Calculated properties

At the r2SCAN level, triclinic AgAlSi3O8 (#2) shows an energy above hull of 16 meV/atom, a cohesive energy of 6.07 eV/atom and a density of 3.40 g/cm³.

According to r²SCAN+U, tetragonal radium cobalt fluoride Ra2CoF6 (#139) has an energy above hull of 0.0 meV/atom, a density of 7.20 g/cm³ and a formation energy with spin-orbit coupling of -3.534 eV/atom.